Calculated properties

Crystal, Space group, Functional, Result
GaKGeTe3, Cmcm, r²SCAN+rVV10, E_F-referenced center of mass of the occupied Ge 4s partial DOS -6.97 eV; number of 4p electrons per germanium atom in filled states 2.0; number of 5s electrons per tellurium atom in filled states 1.7; E_F-referenced center of mass of the occupied Te 5s partial DOS -11.09 eV; number of 5p electrons per tellurium atom in filled states 4.4; E_F-referenced center of mass of the occupied Te 5p partial DOS -2.58 eV
Y8Ge3PTe4, R-3m, r²SCAN+rVV10, E_F-referenced center of mass of the occupied P 3p partial DOS -3.07 eV; number of 5s electrons per tellurium atom in filled states 1.6; E_F-referenced center of mass of the occupied Te 5s partial DOS -12.13 eV; number of 5p electrons per tellurium atom in filled states 4.6; E_F-referenced center of mass of the occupied Te 5p partial DOS -3.77 eV
AgIn3Sn2Se8, R3m, r²SCAN+rVV10, E_F-referenced center of mass of the occupied Sn 5s partial DOS -7.16 eV; number of 5p electrons per tin atom in filled states 1.9; number of 4p electrons per selenium atom in filled states 4.5; E_F-referenced center of mass of the occupied Se 4p partial DOS -3.39 eV
La6Sb2AsTe3, C2/m, r²SCAN+rVV10, E_F-referenced center of mass of the occupied Te 5s partial DOS -12.01 eV; number of 5p electrons per tellurium atom in filled states 4.4; E_F-referenced center of mass of the occupied Te 5p partial DOS -3.76 eV